We ran r2SCAN on La1 Pd2 Zn10 [Fmmm, #69] and found that its E above hull is 88 meV atom⁻¹, its atomisation energy per atom is 2.38 eV per atom, its density of states at the Fermi level is 0.46 per eV per atom, its band value of the electronic specific heat coefficient is 14.2 mJ/(mol K²) and its density is 7.97 g/cm³.
When Cu2 Mg2 Sr1 [C2/m, #12] is calculated with r2SCAN, the E above hull is 48 meV atom⁻¹, the atomisation energy per atom is 2.67 eV per atom, the density of states at the Fermi level is 0.47 per eV per atom, the band value of the electronic specific heat coefficient is 5.50 mJ/(mol K²) and the density is 3.80 g/cm³.
We ran r2SCAN on Cr1 Ge2 Rh4 [R3̄m, #166] and found that its E above hull is 21 meV atom⁻¹, its atomisation energy per atom is 5.15 eV per atom, its density of states at the Fermi level is 0.28 per eV per atom, its band value of the electronic specific heat coefficient is 4.62 mJ/(mol K²) and its density is 9.95 g/cm³.
We ran r2SCAN+rVV10 on Sn3Se2S [Immm] and found that its E above hull is 63 meV atom⁻¹, its atomisation energy per atom is 3.58 eV per atom, its density of states at the Fermi level is 0.012 per eV per atom, its band value of the electronic specific heat coefficient is 0.18 mJ/(mol K²), its density is 5.83 g/cm³ and its DFT+SOC formation energy is -0.419 eV per atom.